Calculated properties

compound	symmetry	case	functional	result
BaNi(SO4)2 (100) surface	C2/m	outermost layer O, subsurface O	r2SCAN+U	outer atoms move out from slab middle (O) 0.04 Å
YPt2Si2	P4/nmm	(100) surface, ending in YPt2Si2 over YPt2Si2	DFT-r2SCAN	outer atoms move out from slab middle (Y) -0.15 Å
SrAgSeF (102) surface	P4/nmm	outermost layer AgF, subsurface Se	DFT-r2SCAN	outer atoms move out from slab middle (F) -0.05 Å; outer atoms move out from slab middle (Ag) -0.40 Å
La2Te5 (010) surface	Cmcm	outermost layer 2 Te, subsurface La	r2SCAN+rVV10	outer atoms move out from slab middle (Te) 0.00 Å
YPtSn (10-10) surface	P-62m	outermost layer Y, subsurface Pt	DFT-r2SCAN	outer atoms move out from slab middle (Y) -0.19 Å
Na3HoCl6 (010) surface	P21/c	outermost layer Cl, subsurface Cl	r2SCAN+rVV10	outer atoms move out from slab middle (Cl) -0.18 Å
Ga2VO4 (101) surface	Imma	outermost layer half a layer of V, subsurface Ga	DFT-r2SCAN	outer atoms move out from slab middle (V) -0.08 Å
α-Bi2O3	P21/c	(010) surface, ending in O over Bi	DFT-r2SCAN	outer atoms move out from slab middle (O) -0.06 Å
germanium(II) fluoride (120) surface	Pnma	outermost layer F, subsurface Ge	r2SCAN+rVV10	outer atoms move out from slab middle (F) -0.83 Å
Sb2Se2S (0001) surface	R-3m	outermost layer Se, subsurface Sb	r2SCAN+rVV10	outer atoms move out from slab middle (Se) 0.00 Å
KNaNdNbO5 (101) surface	P4/nmm	outermost layer half a layer of Na, subsurface half a layer of Na and 2 O	DFT-r2SCAN	outer atoms move out from slab middle (Na) -0.23 Å
LuRh3B (110) surface	Pm-3m	outermost layer half a layer of Rh, subsurface LuRhB	DFT-r2SCAN	outer atoms move out from slab middle (Rh) -0.20 Å
Egyptian blue (calcium copper tetrasilicate)	-	(001) surface plane, outermost layer half a layer of Ca, subsurface CuO4	DFT-r2SCAN	outer atoms move out from slab middle (Ca) -0.63 Å
Sc6Ni5 (001) surface	Immm	outermost layer half a layer of Sc2Ni, subsurface Sc2Ni and Ni	DFT-r2SCAN	outer atoms move out from slab middle (Sc) -0.13 Å; outer atoms move out from slab middle (Ni) -0.36 Å
NbCrP (210) surface	Pnma	outermost layer P, subsurface Nb	DFT-r2SCAN	outer atoms move out from slab middle (P) 0.00 Å
Ti4NiC2 (010) surface	Cmcm	outermost layer half a layer of Ti, subsurface Ti	DFT-r2SCAN	outer atoms move out from slab middle (Ti) -0.26 Å